Calculations on NaCuTe [P63/mmc, #194] with r²SCAN+rVV10 yield a heat of formation of -0.57 eV/atom.